Simulation summary

- CdHgRu4P2 (C2/m), 2 + 2 superlattice: r2SCAN meta-GGA ρ_calc 10.46 g/cc, mean nearest-neighbor separation 2.437 angstrom, cell parameter a 13.28 angstrom, b-axis length 3.096 angstrom, unit-cell parameter c 12.04 angstrom, lattice angle β of the conventional cell 90.23 degrees
- Al2WO6 (#150): r2SCAN meta-GGA ρ_calc 6.46 g/cc, energy relative to the most stable decomposition products 72 meV per atom, atomisation energy per atom 6.37 eV atom⁻¹